DFT results

ordered Cs₀.₅K₀.₅CoCl₄ (P1̄, triclinic) was studied in r²SCAN+U+rVV10, where its formation energy equals -1.26 eV per atom. Within r²SCAN+U, Al2VO4 (Cmcm) is found to have a formation energy of -3.00 eV per atom. Ag₂ZrF₇ (silver zirconium fluoride) (C2/c, monoclinic) was studied in r2SCAN meta-GGA, where its formation energy equals -2.66 eV per atom. Within DFT-LDA, K2AlRhSeS3 (Cm) (1 + 1 superlattice) (remark: doubtful: it includes the strain energy of another functional's geometry) is found to have a formation energy of -1.17 eV per atom. Within r²SCAN+U, Ti₃MnNd₃NaO₁₂ (P1, triclinic) is found to have a formation energy of -3.31 eV per atom. Within HSE06 hybrid DFT, BaSrFeTaO6 (F-43m) (remark: not the ground state) is found to have a formation energy of -2.80 eV per atom. Within r2SCAN meta-GGA, NiIrSi2 (Pmc21) is found to have a formation energy of -0.61 eV per atom. Within r²SCAN+rVV10, La₆Sb₃TeSe₂ (C2/m, monoclinic) is found to have a formation energy of -1.83 eV per atom.